Calculations on MgLa2HfO6 [R3] with HSE06+BSE (remark: doubtful) yield an exciton binding energy (lowest direct state) of 0.731 eV, a lowest bright exciton energy of 5.744 eV and a n at 589 nm including e–h interaction of 2.150.
Calculations on C15H9NO6 [P-1] with r2SCAN+rVV10 yield a calculated energy gap of 1.84 eV.
Calculations on La2NiPtN [P4/mmm] with r2SCAN yield a net magnetic moment μ of 0.10 μB/atom.
With r2SCAN+rVV10, we obtain for UTi3S8 [C2/m] a calculated band-gap energy (incl. SOC) of 0.00 eV.